VAu2 [Immm] by rMS-RPBEl (remark: other calculations of this phase find no net moment) → net moment 2.01 μB/formula unit